Simulation summary

| formula | method | remark | ion-clamped dielectric constant | static dielectric constant κ |
|---|---|---|---|---|
| non-crystalline 49Na2O-1La2O3-50B2O3 (mol%) | r2SCAN+rVV10 | a learned potential made the glass | 2.23 | 6.34 |